Simulation summary

Calculations on FrKAg2Te2 (P-3m1) with r2SCAN yield a volume of the conventional unit cell (6 atoms) of 212.3 Å³.
Calculations on Mg2ZnCdS3Se (P4/mmm) with WC yield a unit cell volume of 147.7 Å³ and a number of formula units Z of 1.
With r²SCAN+rVV10, we obtain for PtZrIrS5 (R-3m) a volume of the conventional unit cell (hexagonal axes) of 897.6 Å³, a number of atoms in the cell of 48 and a volume per atom of 18.70 Å³.
With r2SCAN, we obtain for LaTaON2 (Fmmm) a volume of the conventional unit cell (Z = 8) of 525.2 Å³.
With PBEsol, we obtain for ordered AcHg0.5Cd0.5Ga3 (P-4m2) a unit cell volume of 219.7 Å³, a number of atoms in the cell of 10 and a volume per atom of 21.97 Å³.
With PET-MAD-S 1.6 (machine-learned potential), we obtain for Sc4RhAu2Ga (R-3m) a unit cell volume (hexagonal axes) of 445.8 Å³ and a number of atoms in the cell of 24.
With r²SCAN+rVV10, we obtain for ordered MgTe0.2Se0.6S0.2 (P1) a unit-cell volume of 265.7 Å³ and a number of atoms in the cell of 10.
Calculations on LiGaGeO4 (I-4) with r2SCAN yield a conventional cell volume of 174.3 Å³ and a number of formula units Z of 2.
Calculations on Ba2CaTeO6 (Fm-3m) with HSE06 yield a volume of the unit cell of 593.2 Å³ and a number of atoms in the cell of 40.
Calculations on Sr3Pd (Pnma) with r²SCAN+rVV10 yield a cell volume of 616.6 Å³, a number of atoms in the cell of 16 and a volume per atom of 38.54 Å³.
Calculations on HfSi2N4 (Pm) with GFN1-xTB (tight binding) yield a unit-cell volume (14 atoms) of 176.3 Å³.
With r2SCAN, we obtain for K4CdSbAs (R3m) a cell volume V (hexagonal axes) of 875.7 Å³, a number of formula units Z of 3 and a volume per atom of 41.70 Å³.